First-principles data

r2SCAN+rVV10 gives Ni₂CrS₄ (Imma) a first-step mass gain due to Mg uptake of 4.1 %.